1. Mg2BeCd3Te6 [P3m1]: HSE06 unit cell volume (Z = 1) 391.5 Å³, volume per atom 32.62 Å³
2. BAlSb2 [R3m]: PBE+D3(BJ) unit cell volume (hexagonal axes) 280.8 Å³, number of atoms in the cell 12
3. clathrate-I Ba4Au3Ge20: PBEsol unit cell volume (54 atoms) 1252 Å³, volume per atom 23.19 Å³
4. PtRe2Se2Te4 [P-6m2]: rev-vdW-DF2 unit cell volume (9 atoms) 226.1 Å³, volume per atom 25.12 Å³
5. TlBi2ReO8 [C2/m]: r2SCAN unit cell volume 721.9 Å³, number of formula units Z 4
6. cubic CaZrO3 [Pm-3m]: BLYP unit cell volume (5 atoms) 72.40 Å³, volume per atom 14.48 Å³
7. ordered Sc0.5In0.5N [Cm]: BLYP unit cell volume 309.1 Å³, number of atoms in the cell 24
8. Sc3Ti2N5 [R-3m]: r2SCAN unit cell volume (hexagonal axes, 30 atoms) 315.0 Å³, volume per atom 10.50 Å³
9. alpha-HgI2 [P4_2/nmc]: r2SCAN+rVV10 unit cell volume (Z = 2) 241.4 Å³
10. La3YO6 [Pm]: r2SCAN unit cell volume 157.2 Å³, number of formula units Z 1
11. Cd2BiAsS6 [P-31c]: PET-MAD-S 1.6 (machine-learned potential) unit cell volume (Z = 2) 503.1 Å³, volume per atom 25.16 Å³
12. Na2GaAlO4 [C2/m]: RPBE unit cell volume 170.0 Å³, number of formula units Z 2, volume per atom 10.63 Å³
13. FePtAs [P-62m]: PBE unit cell volume 134.6 Å³, number of atoms in the cell 9
14. Cu2MgCl4 [Ama2]: BEEF-vdW (remark: doubtful: this method may have relaxed the cell to another structure than the given one) unit cell volume 687.9 Å³, number of atoms in the cell 28
15. Ni2B [I4/mcm]: MS-PBEl unit cell volume 102.6 Å³, number of formula units Z 4, volume per atom 8.549 Å³
16. Zr5Ru [C2/m]: PBEsol unit cell volume 243.8 Å³, number of atoms in the cell 12
17. AlB3As4 [R3m]: PET-MAD-S 1.6 (machine-learned potential) unit cell volume (hexagonal axes) 379.2 Å³, number of atoms in the cell 24
18. P8O17 [Pm]: r2SCAN unit cell volume (25 atoms) 333.0 Å³
19. BaCrTeO6 [Cc]: r2SCAN+U unit cell volume 531.7 Å³, number of atoms in the cell 36, volume per atom 14.77 Å³
20. Ta2TiNbB4 [P2/m]: PET-OMat-S (machine-learned potential) unit cell volume 96.35 Å³, number of atoms in the cell 8
21. Ca2ZnO3 [Cc]: PBEsol unit cell volume 363.2 Å³, number of atoms in the cell 24
22. K2PdP2 [Cmcm]: PBE unit cell volume (20 atoms) 544.0 Å³
23. GeWO5 [Pmma]: PBE unit cell volume 155.9 Å³, number of atoms in the cell 14
24. KFeP [P4/nmm]: r2SCAN+rVV10 unit cell volume (Z = 2) 157.0 Å³
25. Cs8AuTl3In8 [R-3c]: r2SCAN+rVV10 unit cell volume (hexagonal axes, 120 atoms) 5174 Å³
26. La4Zr4Bi3Pb [I4mm]: PET-MAD-S 1.6 (machine-learned potential) unit cell volume 704.6 Å³, number of atoms in the cell 24
27. GdB2O4(OH) [P2_1/c]: r2SCAN unit cell volume 314.6 Å³, number of atoms in the cell 36, volume per atom 8.740 Å³
28. Sr2IrPt3Al4 [P-4m2]: HSE06 unit cell volume 193.4 Å³, number of atoms in the cell 10, volume per atom 19.34 Å³
29. CaHgSiO4·H2O [Cc]: r2SCAN unit cell volume (40 atoms) 472.0 Å³
30. TiTaPt2Al4 [Pmm2]: r2SCAN unit cell volume 125.3 Å³, number of formula units Z 1, volume per atom 15.66 Å³
31. K3Bi2InS6 [C2/m]: r2SCAN+rVV10 unit cell volume 619.4 Å³, number of formula units Z 2
32. CdAlSbSe [R3m]: r2SCANh unit cell volume (hexagonal axes) 346.0 Å³, number of atoms in the cell 12